Calculated properties

When a MgTe(11-20) [P63mc]/La3TaO7(100) [Cmcm] stack is calculated with r²SCAN+rVV10 with HSE06 band edges, the Ev(MgTe) - Ev(La3TaO7) is 1.41 eV and the Ec(MgTe) - Ec(La3TaO7) is -0.406 eV.
We ran rVV10 on rhombohedral Li2ReCl6 [R-3, no. 148] and found that its volume is 21.4 A^3/atom.
We ran GFN1-xTB (tight binding) on monoclinic ordered Sn0.5Si0.125Ge0.375 [Cm, no. 8] (uniaxially strained by +1% along [001], zero transverse strain) (remark: without LO-TO splitting) and found that its highest-frequency Γ mode without LO–TO splitting is 367 cm⁻¹.
We ran HSE on a random substitutional alloy of NixMg1−xTiO3 (x = 0.25) [R-3, no. 148] and found that its calculated E_gap is 4.52 eV.
We ran r²SCAN on rhombohedral Ca3Pt8Bi [R3m, no. 160] and found that its EFG tensor eigenvalue Vzz for Bi is 15.8 ×10²¹ V/m², its EFG asymmetry (Bi) is 0.00, its Bi quadrupolar coupling constant CQ (absolute value) is 161 MHz and its highest nuclear quadrupole resonance frequency of bismuth is 26.9 MHz.
When Mg3HfZr [P63mc] is calculated with r²SCAN, the Zr quadrupolar coupling constant CQ (absolute value) is 3.41 MHz and the highest nuclear quadrupole resonance frequency of zirconium is 1.02 MHz.
We ran r²SCAN on tetragonal Ti4MoCo5 [P4/mmm, no. 123] and found that its nearest-neighbour bond length d(Ti–Co) is 2.58 Å and its nearest-neighbour bond length d(Mo–Co) is 2.60 Å.
We ran r²SCAN on monoclinic Ba2Pt6GaSn [C2/m, no. 12] and found that its second-order elastic constant C44 is 39.6 GPa, its second-order elastic constant C55 is 30.0 GPa, its second-order elastic constant C66 is 33.1 GPa, its second-order elastic constant C15 is -5.6 GPa, its second-order elastic constant C25 is -13.9 GPa and its second-order elastic constant C35 is -5.9 GPa.